AlSbO4 (P2/c) was studied in DFT-r2SCAN, where its lowest optical phonon frequency at Γ (imaginary shown as negative) equals 181.6 cm⁻¹, its one-third of the trace of the high-frequency dielectric tensor equals 3.752 and its n_∞ (orientational average) equals 1.937. Within DFT-r2SCAN, TaNb2V2Mo (Cmmm) is found to have a lowest optical phonon frequency at Γ (imaginary shown as negative) of 48.10 cm⁻¹. Sr2OPo (P4/nmm) was studied in DFT-PBEsol, where its lowest optical phonon frequency at Γ (imaginary shown as negative) equals 38.98 cm⁻¹, its one-third of the trace of the high-frequency dielectric tensor equals 6.081 and its n_∞ (orientational average) equals 2.466. Y4AsBiSb2 (Cmmm) was studied in MACE-MPA-0 (machine-learned potential), where its lowest optical phonon frequency at Γ (imaginary shown as negative) equals 56.23 cm⁻¹. Within DFT-PBEsol, Zr2Ta2Au (I4/mmm) is found to have a lowest optical phonon frequency at Γ (imaginary shown as negative) of 74.18 cm⁻¹, a ρ_ab (phonon-limited, 300 K) of 34.28 μΩ-cm, a phonon-limited electrical resistivity ρ_c at room temperature of 46.42 μΩ-cm, a λ of 0.671 and an average distance an electron travels between collisions at room temperature of 3.225 nm. In3AlSb4 (Amm2) was studied in DFT-r2SCAN, where its lowest optical phonon frequency at Γ (imaginary shown as negative) equals 34.14 cm⁻¹, its direction-averaged lattice contribution to the thermal conductivity at room temperature equals 12.06 W/(m K) and its average κ_L at room temperature (isotopically pure) equals 12.13 W/(m K). Within DFT-PBEsol, BaNi2Si (Pmmn) is found to have a lowest optical phonon frequency at Γ (imaginary shown as negative) of 52.43 cm⁻¹, a λ of 0.263 and an average distance an electron travels between collisions at room temperature of 9.357 nm. LiInTe2 (P-3m1) (+0.75% strain applied along the [11-20] axis) was studied in PET-OMat-S (machine-learned potential), where its lowest optical phonon frequency at Γ (imaginary shown as negative) equals 74.29 cm⁻¹.